Zn3Mg (#194) was studied in DFT (r2SCAN) (remark: doubtful: the cell and its end members may not have kept one structure), where its energy of mixing from Zn and Mg in the P63/mmc structure equals -57.56 meV/atom.